Computed values

With TASK, we obtain for BiCrF6 in #148 a total magnetic moment of 3.00 μB per formula unit.

Calculations on BeC2Sc2 in #139 with r2SCAN+rVV10 yield a net moment of 0.00 μB/formula unit.

Calculations on CoSi3 in P-3m1 with r2SCAN meta-GGA yield a total spin moment of 0.00 μB/formula unit.

Calculations on As2Au5Ti2 in #26 with r2SCAN+rVV10 yield a total spin moment of 0.00 μB/formula unit.

Calculations on antifluorite Mg2Sn in Fm-3m with r2SCAN+rVV10 yield a total magnetic moment per formula unit of 0.00 μB.

With r2SCAN meta-GGA, we obtain for Cu2HfRu5 in #1 (remark: the magnetic order is undecided) a total magnetic moment of 0.04 μB per formula unit.

With DFT (PBE), we obtain for Mn2MoO7Sn in #8 (remark: another spin order may be lower) a net magnetic moment of 10.00 μB/formula unit.

With DFT (PBEsol), we obtain for CoRu in #166 (remark: not the ground state; doubtful) a magnetic moment per formula unit of 0.56 μB.